C₉H₁₄CdN₃NaO₁₀ (P-1) by r2SCAN+SOC -> valence-band spin splitting 0.00 meV, valence-band spin-splitting coefficient α 0.00 eV Å, conduction-electron spin splitting 0.00 meV, conduction-band spin-splitting constant α 0.00 eV Å
C₁₈H₁₄O₂ (P-1) by r2SCAN+SOC -> valence-band spin splitting 0.00 meV, valence-band spin-splitting coefficient α 0.00 eV Å, conduction-electron spin splitting 0.00 meV, conduction-band spin-splitting constant α 0.00 eV Å
Ba₂B₂O₅ (barium pyroborate) (P-1) by r2SCAN+SOC -> valence-band spin splitting 0.00 meV, valence-band spin-splitting coefficient α 0.00 eV Å, conduction-electron spin splitting 0.00 meV, conduction-band spin-splitting constant α 0.00 eV Å
TlIO2Cl2 (Cmcm) by r2SCAN+SOC -> valence-band spin splitting 0.00 meV, valence-band spin-splitting coefficient α 0.00 eV Å, conduction-electron spin splitting 0.00 meV, conduction-band spin-splitting constant α 0.00 eV Å
BaSr3P2Br2 (Cm) by r2SCAN+SOC -> valence-band spin splitting 0.00 meV, conduction-electron spin splitting 0.00 meV
Sr₄Rh₂ZrO₉ (P321) by r2SCAN+SOC -> valence-band spin splitting 1 meV, conduction-electron spin splitting 3 meV
Cs(NH3)NH2 (Pnma) by r2SCAN+SOC -> valence-band spin splitting 0.00 meV, valence-band spin-splitting coefficient α 0.00 eV Å, conduction-electron spin splitting 0.00 meV, conduction-band spin-splitting constant α 0.00 eV Å
Ba₂AgP (R3m) by r2SCAN+SOC -> valence-band spin splitting 18 meV, conduction-electron spin splitting 0.00 meV, conduction-band spin-splitting constant α 0.14 eV Å
Hf₃TiO₈ (P-1) by r2SCAN+SOC -> valence-band spin splitting 0.00 meV, valence-band spin-splitting coefficient α 0.00 eV Å, conduction-electron spin splitting 0.00 meV, conduction-band spin-splitting constant α 0.00 eV Å
Na₃MoN₃ (Cc) by r2SCAN+SOC -> valence-band spin splitting 0.00 meV, conduction-electron spin splitting 0.00 meV
C14H2F10N2 (P21/c) by r2SCAN+SOC -> valence-band spin splitting 0.00 meV, valence-band spin-splitting coefficient α 0.00 eV Å, conduction-electron spin splitting 0.00 meV, conduction-band spin-splitting constant α 0.00 eV Å
NaAgGeF6 (P-31c) by r2SCAN+SOC -> valence-band spin splitting 0.00 meV, valence-band spin-splitting coefficient α 0.00 eV Å, conduction-electron spin splitting 0.00 meV, conduction-band spin-splitting constant α 0.00 eV Å
C₂₂H₂₄N₄O₈ (P-1) by r2SCAN+SOC -> valence-band spin splitting 0.00 meV, valence-band spin-splitting coefficient α 0.00 eV Å, conduction-electron spin splitting 0.00 meV, conduction-band spin-splitting constant α 0.00 eV Å
Na₂LiBO₃ (C2) by r2SCAN+SOC -> valence-band spin splitting 0.00 meV, conduction-electron spin splitting 0.00 meV
Ba₂SiTe₂S₂ (P2₁/m) by r2SCAN+SOC -> valence-band spin splitting 0.00 meV, valence-band spin-splitting coefficient α 0.00 eV Å, conduction-electron spin splitting 0.00 meV, conduction-band spin-splitting constant α 0.00 eV Å
Ba₂GeTe₅ (Cm) by r2SCAN+SOC -> valence-band spin splitting 18 meV, valence-band spin-splitting coefficient α 0.77 eV Å, conduction-electron spin splitting 84 meV
C14H9IN4O2 (P21) by r2SCAN+SOC -> valence-band spin splitting 0.00 meV, valence-band spin-splitting coefficient α 0.11 eV Å, conduction-electron spin splitting 0.00 meV
Ba₂SnTe₂Se₂ (P2₁/m) by r2SCAN+SOC -> valence-band spin splitting 0.00 meV, valence-band spin-splitting coefficient α 0.00 eV Å, conduction-electron spin splitting 0.00 meV, conduction-band spin-splitting constant α 0.00 eV Å
CsRbS₂ (Pnma) by r2SCAN+SOC -> valence-band spin splitting 0.00 meV, valence-band spin-splitting coefficient α 0.00 eV Å, conduction-electron spin splitting 0.00 meV, conduction-band spin-splitting constant α 0.00 eV Å
C₁₆H₁₃ClO₃S (P-1) by r2SCAN+SOC -> valence-band spin splitting 0.00 meV, valence-band spin-splitting coefficient α 0.00 eV Å, conduction-electron spin splitting 0.00 meV, conduction-band spin-splitting constant α 0.00 eV Å
Cs₃GaAs₂ (P2₁/c) by r2SCAN+SOC -> valence-band spin splitting 0.00 meV, valence-band spin-splitting coefficient α 0.00 eV Å, conduction-electron spin splitting 0.00 meV, conduction-band spin-splitting constant α 0.00 eV Å
C₂₈H₂₂N₄ (P-1) by r2SCAN+SOC -> valence-band spin splitting 0.00 meV, valence-band spin-splitting coefficient α 0.00 eV Å, conduction-electron spin splitting 0.00 meV, conduction-band spin-splitting constant α 0.00 eV Å
Fe3Al2Si3 (P-1) by r2SCAN+SOC -> valence-band spin splitting 0.00 meV, valence-band spin-splitting coefficient α 0.00 eV Å, conduction-electron spin splitting 0.00 meV, conduction-band spin-splitting constant α 0.00 eV Å
AgAl₂OCl₅ (Pbca) by r2SCAN+SOC -> valence-band spin splitting 0.00 meV, valence-band spin-splitting coefficient α 0.00 eV Å, conduction-electron spin splitting 0.00 meV, conduction-band spin-splitting constant α 0.00 eV Å
K2PdTe3O12 (R-3m) by r2SCAN+SOC -> valence-band spin splitting 0.00 meV, valence-band spin-splitting coefficient α 0.00 eV Å, conduction-electron spin splitting 0.00 meV, conduction-band spin-splitting constant α 0.00 eV Å
RaH₂ (P6₃/mmc) by r2SCAN+SOC -> valence-band spin splitting 0.00 meV, valence-band spin-splitting coefficient α 0.00 eV Å, conduction-electron spin splitting 0.00 meV, conduction-band spin-splitting constant α 0.00 eV Å
C₁₂H₈Br₂O₂S (C2/c) by r2SCAN+SOC -> valence-band spin splitting 0.00 meV, valence-band spin-splitting coefficient α 0.00 eV Å, conduction-electron spin splitting 0.00 meV, conduction-band spin-splitting constant α 0.00 eV Å
Na₂MgPo₂ (Ibam) by r2SCAN+SOC -> valence-band spin splitting 0.00 meV, valence-band spin-splitting coefficient α 0.00 eV Å, conduction-electron spin splitting 0.00 meV, conduction-band spin-splitting constant α 0.00 eV Å
Tl₂SrCaBr₆ (R3) by r2SCAN+SOC -> valence-band spin splitting 120 meV, conduction-electron spin splitting 160 meV, conduction-band spin-splitting constant α 0.65 eV Å
KZnScS₃ (Cmcm) by r2SCAN+SOC -> valence-band spin splitting 0.00 meV, valence-band spin-splitting coefficient α 0.00 eV Å, conduction-electron spin splitting 0.00 meV, conduction-band spin-splitting constant α 0.00 eV Å
CuHgSCl (Pbam) by r2SCAN+SOC -> valence-band spin splitting 0.00 meV, valence-band spin-splitting coefficient α 0.00 eV Å, conduction-electron spin splitting 0.00 meV, conduction-band spin-splitting constant α 0.00 eV Å
TlRhO₂ (P2₁/m) by r2SCAN+SOC -> valence-band spin splitting 0.00 meV, valence-band spin-splitting coefficient α 0.00 eV Å, conduction-electron spin splitting 0.00 meV, conduction-band spin-splitting constant α 0.00 eV Å